Calculated properties

Task: estimate the DFT-PBEsol result for half-Heusler SnNiTh.
Answer: unit-cell volume (12 atoms) 274.4 Å³